Computed values

Compound; Symmetry; observed; Theory; Result
Ag2BiAlS4; Pmn21; -; DFT (r2SCAN); "shear modulus 12.6 GPa; Young's modulus 34.8 GPa; Poisson ratio 0.38; density 5.04 g/cm³; hydrostatic bulk modulus 40.7 GPa; universal anisotropy index 1.4"
pyrochlore Ce₂Nd₂O₇; -; Ce2Nd2O7 (C-type rare earth structure, Ia-3): Young's modulus = 126 GPa (ceramic, 94.6% dense pellet, likely corrected to full density, sound velocity); r2SCAN+rVV10; "shear modulus 68 GPa; Young's modulus 177 GPa"
In(SeO₃)F; No. 2; -; DFT (r2SCAN); "shear modulus 32.3 GPa; Young's modulus 79.1 GPa; Poisson ratio 0.23; density 5.04 g/cm³; hydrostatic bulk modulus 45.9 GPa; universal anisotropy index 2.0"
AgP₁₀; No. 2; -; r2SCAN+rVV10; "shear modulus 15.6 GPa; Young's modulus 38.9 GPa; Poisson ratio 0.24; density 2.90 g/cm³; hydrostatic bulk modulus 17.9 GPa; universal anisotropy index 5.5"
La₃CoO₆; No. 36; -; r2SCAN+U; "shear modulus 44.4 GPa; Young's modulus 118 GPa; Poisson ratio 0.33; density 6.00 g/cm³; hydrostatic bulk modulus 115 GPa; universal anisotropy index 0.29"
α-Bi₂O₂(SeO₃); -; -; r2SCAN+rVV10; "shear modulus 25 GPa; Young's modulus 65 GPa"
Mg₃Zn₈Sn; No. 156; -; DFT (r2SCAN); "shear modulus 23.2 GPa; Young's modulus 62.9 GPa; Poisson ratio 0.36; density 5.93 g/cm³; hydrostatic bulk modulus 72.4 GPa; universal anisotropy index 0.22"
Li8In3; R-3m; -; r2SCAN+rVV10; "shear modulus 17 GPa; Young's modulus 42 GPa"
LaY₄Se₅; No. 166; -; DFT (r2SCAN); "shear modulus 34.9 GPa; Young's modulus 91.7 GPa; Poisson ratio 0.31; density 5.97 g/cm³; hydrostatic bulk modulus 81.3 GPa; universal anisotropy index 4.1"
HfZr2C2; C2/c; -; DFT (r2SCAN); "shear modulus 116 GPa; Young's modulus 284 GPa"
PdTeO₄; No. 14; -; DFT (r2SCAN); "shear modulus 71.4 GPa; Young's modulus 187 GPa; Poisson ratio 0.31; density 6.82 g/cm³; hydrostatic bulk modulus 159 GPa; universal anisotropy index 2.2"
ZrRuSi; No. 189; -; DFT (r2SCAN); "shear modulus 108 GPa; Young's modulus 275 GPa; Poisson ratio 0.27; density 7.69 g/cm³; hydrostatic bulk modulus 203 GPa; universal anisotropy index 0.20"
SrO (strontium oxide); No. 128; SrO (Fm-3m): shear modulus = 58.7 GPa (300 K, Hill average of single-crystal elastic constants), Young's modulus = 142.3 GPa (300 K, Hill average of single-crystal elastic constants); DFT (r2SCAN); "shear modulus 47 GPa; Young's modulus 119 GPa"
Na₂ZnSiO₄ (sodium zinc orthosilicate); No. 20; -; DFT (r2SCAN); "shear modulus 26.7 GPa; Young's modulus 72 GPa"
Pt₃Cu₄Au; No. 139; -; DFT (r2SCAN); "shear modulus 60.0 GPa; Young's modulus 164 GPa; Poisson ratio 0.36; density 15.7 g/cm³; hydrostatic bulk modulus 199 GPa; universal anisotropy index 1.9"
BaSrHgGe; P4/nmm; -; DFT (r2SCAN); "shear modulus 24 GPa; Young's modulus 58 GPa"
CaCd₂Sb₂; No. 164; -; r2SCAN+rVV10; "shear modulus 23 GPa; Young's modulus 60 GPa"
Sr₂Rh₃IrGe₄; No. 115; -; DFT (r2SCAN); "shear modulus 63.2 GPa; Young's modulus 155 GPa; Poisson ratio 0.22; density 8.42 g/cm³; hydrostatic bulk modulus 87.3 GPa; universal anisotropy index 0.59"
Cu4FeS4; I-42m; -; DFT (r2SCAN); "shear modulus 34.9 GPa; Young's modulus 92.1 GPa; Poisson ratio 0.32; density 4.86 g/cm³; hydrostatic bulk modulus 85.4 GPa; universal anisotropy index 0.31"
TiWN₂; No. 123; -; DFT (r2SCAN); "shear modulus 128 GPa; Young's modulus 342 GPa"
ZrSnO₄; No. 119; -; DFT (r2SCAN); "shear modulus 44.5 GPa; Young's modulus 123 GPa; Poisson ratio 0.38; density 5.39 g/cm³; hydrostatic bulk modulus 177 GPa; universal anisotropy index 1.7"
K2CuF4; Cmce; K2CuF4 (tetragonal): shear modulus = 20.28 GPa (298 K, Hill average of measured single-crystal constants, Brillouin scattering), Poisson's ratio = 0.272 (298 K, Hill average of single-crystal constants, Brillouin scattering), density = 3.31 g/cm³ (298 K, X-ray density), bulk modulus = 37.63 GPa (298 K, adiabatic, Hill average of single-crystal constants, Brillouin scattering); DFT (r2SCAN); "shear modulus 20.1 GPa; Young's modulus 52.1 GPa; Poisson ratio 0.30; density 3.35 g/cm³; hydrostatic bulk modulus 42.1 GPa; universal anisotropy index 0.46"
double perovskite Mn₂FeReO₆; -; -; r2SCAN+U; "shear modulus 61.1 GPa; Young's modulus 162 GPa; Poisson ratio 0.32; density 6.90 g/cm³; hydrostatic bulk modulus 148 GPa; universal anisotropy index 0.26"
La₂NiSi₃; No. 191; -; DFT (r2SCAN); "shear modulus 68.9 GPa; Young's modulus 167 GPa; Poisson ratio 0.21; density 5.53 g/cm³; hydrostatic bulk modulus 94.8 GPa; universal anisotropy index 0.10"
BaPd2Zn9; I41/amd; -; DFT (r2SCAN); "shear modulus 26.0 GPa; Young's modulus 70.5 GPa; Poisson ratio 0.36; density 7.73 g/cm³; hydrostatic bulk modulus 82.3 GPa; universal anisotropy index 0.60"
Zr3Al; Pm-3m; Young's modulus = 135 GPa (L1_2); DFT (r2SCAN); "shear modulus 59 GPa; Young's modulus 149 GPa"
Fe₁₁Co₂Rh₃; No. 221; -; DFT (r2SCAN); "shear modulus 96 GPa; Young's modulus 249 GPa"
SrAl2GeO6; C2/c; -; DFT (r2SCAN); "shear modulus 29.9 GPa; Young's modulus 76.5 GPa; Poisson ratio 0.28; density 3.71 g/cm³; hydrostatic bulk modulus 48.5 GPa; universal anisotropy index 3.3"
V2CoRh3; Cmmm; -; DFT (r2SCAN); "shear modulus 119 GPa; Young's modulus 304 GPa; Poisson ratio 0.27; density 9.93 g/cm³; hydrostatic bulk modulus 224 GPa; universal anisotropy index 0.66"
Hf₂FeNiBi₂; No. 122; -; DFT (r2SCAN); "shear modulus 69.1 GPa; Young's modulus 176 GPa; Poisson ratio 0.28; density 12.5 g/cm³; hydrostatic bulk modulus 131 GPa; universal anisotropy index 0.23"
KUO₂(NO₃)₃; No. 15; -; DFT (r2SCAN); "shear modulus 4.7 GPa; Young's modulus 12.6 GPa; Poisson ratio 0.35; density 3.55 g/cm³; hydrostatic bulk modulus 13.5 GPa; universal anisotropy index 3.6"
SrTiPd₂; No. 123; -; DFT (r2SCAN); "shear modulus 31.7 GPa; Young's modulus 84.7 GPa; Poisson ratio 0.33; density 7.22 g/cm³; hydrostatic bulk modulus 85.3 GPa; universal anisotropy index 0.19"